Computed values

Within r²SCAN+U, AgNiF$_4$ (space group #65) is found to have a zz component of the Ag electric-field-gradient tensor in its principal axis system of 20.9 ×10²¹ V/m², an Ag-site field-gradient asymmetry parameter of 0.02, a zz component of the Ni electric-field-gradient tensor in its principal axis system of -6.03 ×10²¹ V/m², a Ni-site field-gradient asymmetry parameter of 0.15, an abs(C$_Q$) for Ni of 23.6 MHz and a highest NQR transition frequency for Ni of 11.9 MHz.
La$_2$MgPdO$_6$ (space group #14) was studied in r²SCAN, where its zz component of the La electric-field-gradient tensor in its principal axis system equals -11.5 ×10²¹ V/m², its La-site field-gradient asymmetry parameter equals 0.37, its abs(C$_Q$) for La equals 57.3 MHz, its highest NQR transition frequency for La equals 12.1 MHz, its zz component of the Mg electric-field-gradient tensor in its principal axis system equals 0.081 ×10²¹ V/m² and its Mg-site field-gradient asymmetry parameter equals 0.86.
Within r²SCAN, Ta$_4$AuSiC$_2$ (space group #187) is found to have a zz component of the Si electric-field-gradient tensor in its principal axis system of -4.19 ×10²¹ V/m² and a Si-site field-gradient asymmetry parameter of 0.00.
Within r²SCAN, GdPS (space group Pnma) is found to have a zz component of the P electric-field-gradient tensor in its principal axis system of -11.2 ×10²¹ V/m² and a P-site field-gradient asymmetry parameter of 0.62.
CsRbMgI4 (space group P21/m) was studied in r²SCAN+rVV10, where its zz component of the Cs electric-field-gradient tensor in its principal axis system equals -2.44 ×10²¹ V/m², its Cs-site field-gradient asymmetry parameter equals 0.72, its abs(C$_Q$) for Cs equals 0.203 MHz, its highest NQR transition frequency for Cs equals 0.041 MHz, its zz component of the Rb electric-field-gradient tensor in its principal axis system equals -2.26 ×10²¹ V/m² and its Rb-site field-gradient asymmetry parameter equals 0.46.
SrCa$_2$Rh (space group #63) was studied in r²SCAN, where its zz component of the Sr electric-field-gradient tensor in its principal axis system equals 4.00 ×10²¹ V/m², its Sr-site field-gradient asymmetry parameter equals 0.11, its abs(C$_Q$) for Sr equals 29.5 MHz, its highest NQR transition frequency for Sr equals 4.91 MHz, its zz component of the Ca electric-field-gradient tensor in its principal axis system equals 1.75 ×10²¹ V/m² and its Ca-site field-gradient asymmetry parameter equals 0.24.
Li3SbSe3 (space group R3c) was studied in r²SCAN, where its zz component of the Li electric-field-gradient tensor in its principal axis system equals -0.065 ×10²¹ V/m², its Li-site field-gradient asymmetry parameter equals 0.91, its abs(C$_Q$) for Li equals 0.063 MHz, its highest NQR transition frequency for Li equals 0.036 MHz, its zz component of the Sb electric-field-gradient tensor in its principal axis system equals -22.9 ×10²¹ V/m² and its Sb-site field-gradient asymmetry parameter equals 0.00.
Ti$_9$Zn$_2$Ga (space group #123) was studied in r²SCAN, where its zz component of the Zn electric-field-gradient tensor in its principal axis system equals -0.21 ×10²¹ V/m², its Zn-site field-gradient asymmetry parameter equals 0.00, its abs(C$_Q$) for Zn equals 0.623 MHz, its highest NQR transition frequency for Zn equals 0.187 MHz, its zz component of the Ga electric-field-gradient tensor in its principal axis system equals -0.55 ×10²¹ V/m² and its Ga-site field-gradient asymmetry parameter equals 0.00.